Computed values

| crystal | symmetry | functional | valence-band separation Ev1 − Ev2 [eV] |
|---|---|---|---|
| Li5NI2 | Immm, #71 | r²SCAN | 0.05 |
| LiSr2(CN2)Br3 | Fd-3m, #227 | r²SCAN | 0.00 |
| alpha-Mg2P2O7 | P21/c, #14 | r²SCAN | 0.03 |
| BaCaTa2O7 | Immm, #71 | r²SCAN | 0.11 |
| Cs2PaF7 | C2/c | r²SCAN | 0.01 |
| Sr4Zr3O10 | I4/mmm | r²SCAN | 0.00 |
| Ga2SiF6 | Fm-3m, #225 | r²SCAN | 0.00 |
| AcAu3Sc4O12 | Im-3, #204 | r²SCAN | 0.09 |
| Na2Sc2ZrS6 | C2/m, #12 | r²SCAN | 0.00 |
| Rb2BeSe2 | Ibam, #72 | r²SCAN+rVV10 | 0.20 |
| ScNb(PO4)2(SO4) | Cc, #9 | r²SCAN | 0.20 |
| SrLaON | Pmma, #51 | r²SCAN | 0.21 |
| Ca4GeS5 | I4, #79 | r²SCAN | 1.22 |
| Rb2NaYCl6 | P21/c, #14 | r²SCAN+rVV10 | 0.00 |
| Cs2BaTa2O7 | I4/mmm, #139 | r²SCAN | 0.00 |
| YAlSe3 | Pm, #6 | r²SCAN+rVV10 | 0.27 |
| KSn2Cl5 | I4/mcm, #140 | r²SCAN+rVV10 | 0.07 |
| AgGaSiSe4 | I-4, #82 | r²SCAN+rVV10 | 0.63 |
| PbAlF5 | I4/m, #87 | r²SCAN | 0.00 |
| RbBrF2 | R-3m, #166 | r²SCAN | 0.00 |
| Fr2Rb2OAt2 | I4/mmm, #139 | r²SCAN+rVV10 | 0.00 |
| LiPb2YSe4 | P2/m, #10 | r²SCAN+rVV10 | 0.96 |
| NaLaMgH6 | P3, #143 | r²SCAN | 0.15 |
| Rb6Si2O7 | P21/c, #14 | r²SCAN | 0.00 |
| CaIn2P2 | P63/mmc | r²SCAN | 0.89 |